DFT results

P213 CoSi(110) on F-43m ZnS(110) / r2SCAN+rVV10 with HSE06 band edges (remark: this method failed a lab check: a barrier's change between two metals on one substrate) / E_c − E_F at the interface: 1.28 eV / E_F − E_v at the interface: 2.12 eV